Calculated properties

Cs3NaPb4 in Cmcm, orthorhombic; r2SCAN meta-GGA; square root of the per-axis mean-square displacement (MSD) of Cs at 0 K 0.058 angstrom; square root of the per-axis mean-square displacement (MSD) of Na at 0 K 0.081 angstrom; square root of the per-axis mean-square displacement (MSD) of Pb at 0 K 0.045 angstrom